First-principles data

With r²SCAN, we obtain for Al$_3$Au$_2$La (space group No. 191) a density of states at the Fermi energy of 0.28 per eV per atom.